Simulation summary

We ran r2SCAN+rVV10 on RbKPtSe2 [Imm2] and found that its effective mass of electrons along the crystallographic a axis is 0.34 m_0, its me*[010] is 0.52 m_0 and its electron effective mass along [001] is 12 m_0.
When rucklidgeite (Bi2PbTe4) [#166] is calculated with r2SCAN+rVV10, the dNN(Bi–Te) is 3.07 Å and the dNN(Pb–Te) is 3.22 Å.
We ran r²SCAN on CaO6RhRu [#163] and found that its antiferromagnetic ordering temperature is 252 K, its T_MFA is 465 K, its TCW is -431 K, its largest spin-wave velocity is 23 km/s and its slowest spin-wave velocity vsw is 5.3 km/s.
We ran HSE06+D3 on Br2Cl4PdSe2 [#2] (under an applied pressure of 2 GPa) (remark: doubtful: it relaxed to a cell whose proportions differ from the given one's by over 8%) and found that its lowest q = 0 optical phonon frequency ν_opt (minus sign if imaginary) is 41.92 cm-1.
When NbSbF10 [P-1] is calculated with r2SCAN+rVV10, the energy above the hull (EAH) is 0.0 meV atom⁻¹, the atomisation energy per atom is 4.44 eV atom⁻¹, the calculated density is 3.95 g cm⁻³ and the formation energy with SOC is -2.902 eV atom⁻¹.
When FeHfZr2 [#12] is calculated with r²SCAN, the n(Hf 5d) per atom summed over filled states is 3.0, the normalized first moment of the occupied Hf 5d projected density of states about EF is -1.61 eV, the n(Zr 4d) per atom summed over filled states is 3.2, the normalized first moment of the occupied Zr 4d projected density of states about EF is -1.67 eV, the n(Fe 3d) per atom summed over filled states is 6.9 and the normalized first moment of the occupied Fe 3d projected density of states about EF is -1.96 eV.
When Ti8CN2 [C2/m] is calculated with r²SCAN, the average interband contribution to Im(ε) in the 800–2500 nm range is 35.
When BaCuO2 [#166] is calculated with r²SCAN, the shear modulus is 11.2 GPa, the Young modulus is 31.4 GPa, the Poisson ratio (ν) is 0.40, the calculated density is 4.40 g cm⁻³, the bulk modulus −V(∂P/∂V) is 50.1 GPa and the universal anisotropy index A^U is 2.7. When BaCuO2 (Im-3m) is measured, the bulk modulus is 114 GPa.
When GaIn3Pd6Ti2 [#65] is calculated with GGA-PBEsol (remark: without LO-TO splitting), the maximum zone-center phonon frequency (no LO-TO splitting) is 266 cm-1.
We ran rev-vdW-DF2 on titanite (CaO5SiTi) [#15] and found that its modulus of elasticity in shear (isotropic) is 68.7 GPa, its isotropic modulus of elasticity E is 175 GPa, its isotropic Poisson's ratio is 0.272, its C11 is 198 GPa, its C12 is 75.9 GPa and its C13 is 61.0 GPa.
When Au2CaSrZn [#44] (uniaxially strained by +2% along [001], zero transverse strain) is calculated with HSE, the lowest q = 0 optical phonon frequency ν_opt (minus sign if imaginary) is 53.01 cm-1.
When Ba2Ga3Ni2 [#12] is calculated with r²SCAN, the N(EF) is 0.58 per eV per atom.
When weberite-type Ag2NiCrF7 [Imma] is calculated with r2SCAN+U, the rms atomic displacement of silver per Cartesian direction at 0 K is 0.050 Å, the rms atomic displacement of nickel per Cartesian direction at 0 K is 0.042 Å, the rms atomic displacement of chromium per Cartesian direction at 0 K is 0.038 Å and the rms atomic displacement of fluorine per Cartesian direction at 0 K is 0.066 Å.
We ran r2SCAN with HSE06 band edges on the Ti/In2AsP(110) interface (remark: this method failed a lab check: a barrier's change between two contacts on one III–V crystal; this method failed a lab check: a barrier's change between two nitrides or other such compounds on Si or Ge) and found that its barrier height ΦBn is -0.01 eV and its barrier height ΦBp is 0.76 eV.
We ran r2SCAN+U on CoMnSeO6 [C2/c] and found that its phonon free energy at 50 K is 82 meV atom⁻¹, its phonon free energy at 100 K is 81 meV atom⁻¹, its phonon free energy at 200 K is 76 meV atom⁻¹, its phonon free energy at 298 K is 65 meV atom⁻¹ and its phonon free energy at 1000 K is -144 meV atom⁻¹.
We ran r²SCAN on AsPS2Sc4 [#10] and found that its interband contribution to ε2 at 0.5 eV is 4.3, its interband contribution to ε2 at 0.75 eV is 3.3, its interband contribution to ε2 at 1 eV is 1.9, its interband contribution to ε2 at 1.25 eV is 1.4, its interband contribution to ε2 at 1.5 eV is 1.9 and its interband contribution to ε2 at 2 eV is 4.6.